Calculated properties

| compound | space group | system | experiment | functional | result |
|---|---|---|---|---|---|
| trigonal CaAs2O6 | #162 | - | refractive index 1.629 (at 589 nm, least principal value) | HSE | high-frequency dielectric constant ε_∞ 3.23; refraction index 1.80; birefringence 0.166; electronic zero-frequency reflectivity R(0) 0.081; α_el 10.5 Å³ per formula unit |
| rhombohedral Ga7P3As3Sb | #160 | +1.2% uniaxial strain along [0001] | - | r²SCAN | a-axis length 3.980 Å; unit cell dimension c 69.31 Å; mass per unit volume 4.860 g/cm3; mean nearest-neighbor separation 2.420 Å; shortest Ga–neighbor distance in the first coordination shell 2.363 Å; d_max from Ga to its first coordination shell 2.657 Å |